First-principles data

At the DFT (r2SCAN) level, AlB2-type MnB2 in P6/mmm shows a formation energy of -0.3 eV/atom. Measurements on it find a formation enthalpy of -94.2 kJ/mol (298 K).
According to r2SCAN+rVV10, rhombohedral Ca3BN2I3 in R32 has a formation energy of -1.6 eV/atom.
At the r2SCAN+rVV10 level, monoclinic Ce2Th2Te7 in Cm shows a formation energy of -1.6 eV/atom.
At the DFT (r2SCAN) level, monoclinic LaPtO3 in C2/m shows a formation energy of -2.2 eV/atom.
At the DFT (r2SCAN) level, cubic Zr4Rh7Sn6 in Im-3m shows a formation energy of -0.7 eV/atom.
According to AM05, hexagonal Ni3In2Sn in P6/mmm has a formation energy of -0.3 eV/atom.
At the r2SCAN+rVV10 level, C6H14N8O4S2 in C2/c shows a formation energy of -0.5 eV/atom.
According to DFT (r2SCAN), orthorhombic SrCaAg4 in Imm2 has a formation energy of -0.3 eV/atom.